| crystal | case | method | remark | result |
|---|---|---|---|---|
| Cl interstitial at the NiGe/Ge interface with NiGe(010) ∥ Ge(001) | 1.55×10¹⁴ atoms/cm² | HSE06 hybrid DFT | another sort of site lies lower; a nearly equal site gives another shift; a lone dopant may differ; an idealized interface; the same calculation in r2SCAN failed its lab check | energy relative to the main interface site (as an interstitial, in the interior of Ge) 1.70 eV; energy relative to the main interface site (as an interstitial, in the interface) 0.00 eV; energy relative to the main interface site (in place of Ge, in the first atomic layer of Ge) -0.57 eV; energy relative to the main interface site (as an interstitial, in the interior of NiGe) 3.02 eV |
| C49-TiSi2(010)/Si0.5Ge0.5(001) contact with Nb replacing Ti at the interface | 1.62×10¹⁴ atoms/cm² | r2SCAN meta-GGA | an idealized interface; this method failed its lab check | energy relative to the main interface site (in place of Si, in the interior of Si0.5Ge0.5) 4.41 eV; energy relative to the main interface site (as an interstitial, in the interior of Si0.5Ge0.5) 4.47 eV; energy relative to the main interface site (in place of Ti, in the second atomic layer of C49-TiSi2) 0.00 eV; energy relative to the main interface site (in place of Ti, in the interior of C49-TiSi2) 0.32 eV |